Calculated properties

Formula & Space group & Theory & Result \\
\hline
ZrNiCuAl & P-6m2, hexagonal & optB88-vdW & unit-cell volume (8 atoms) 120.9 Å³; volume per atom 15.11 Å³ \\
Ba4Pt & P2/m, monoclinic & PET-OMat-S (machine-learned potential) & unit cell volume (5 atoms) 274.7 Å³; volume per atom 54.93 Å³ \\
Hg11Cd12CoO24 & C2/m, monoclinic & DFT-r2SCAN & cell volume V 1563 Å³; number of formula units Z 2; volume per atom 16.28 Å³ \\
MgAl2Si2 & P-3m1, trigonal & LAK & cell volume V 95.27 Å³; number of formula units Z 1; volume per atom 19.05 Å³ \\
K2AgMnF6 & Fm-3m, cubic & SevenNet-0 (machine-learned potential) & cell volume 652.5 Å³; number of formula units Z 4 \\
Li2Cr3Ni9P7 & P-6 & DFT-PBEsol & unit cell volume (21 atoms) 240.7 Å³; volume per atom 11.46 Å³ \\
ordered AlAs0.5Sb0.5 & P3m1, trigonal & PBE+D3(BJ) & conventional cell volume 105.0 Å³; number of atoms in the cell 4; volume per atom 26.25 Å³ \\
Ta2As3 & C2/m & DFT-PBEsol & unit cell volume (Z = 4) 370.2 Å³; volume per atom 18.51 Å³ \\
Au3SnSb2 & Fmmm & DFT (LDA) & unit cell volume 531.5 Å³; number of formula units Z 4 \\
Ruddlesden-Popper Sr2ZrO4 & - & DFT-PBEsol & cell volume (14 atoms) 212.9 Å³ \\
LuAlO3 & R3c, rhombohedral & r2SCAN+D3(BJ)-ATM & cell volume V (hexagonal axes) 297.8 Å³; number of atoms in the cell 30 \\
Tl2Hg3S4 & C2/c & DFT-r2SCAN & conventional cell volume 968.8 Å³; number of atoms in the cell 36 \\